First-principles data

L21 MnCo2Si by r²SCAN => elastic stiffness constant C12 176.9 GPa, elastic stiffness constant C44 165.4 GPa, maximum spin magnetic moment on a single atom 3.168 μ_B, Poisson's ratio (Hill) 0.269, longitudinal wave velocity of the polycrystalline aggregate 7.289 km/s, S-wave velocity of the polycrystalline material 4.095 km/s; vs measured: ordered moment 3.6 μB (L21, for Mn)